BLYP gives TaTiO4 (Cmmm) a total magnetic moment of 0.64 μB per formula unit.

DFT-PBEsol gives Ni5 Pd1 (#187) (remark: another spin order may be lower) a M_tot per f.u. of 3.52 Bohr magnetons.